Values from experiment

When MgS (rock-salt (NaCl type), Fm-3m, Z = 4) is measured, the volume of the conventional unit cell is 142.2 Å³, or 17.78 Å³ per atom.